Simulation summary

- monoclinic Gd$_{2}$MoO$_{6}$: r2SCAN (on a learned potential's structures, which DFT didn't relax again where its forces were small, with any size correction from that potential's own relaxations) migration barrier for interstitial H in all three directions 1.073 eV